Computed values

At the GGA-PBEsol level, ZrMoN2 (P-6m2, #187) shows a cell volume V (Z = 1) of 43.49 Å³.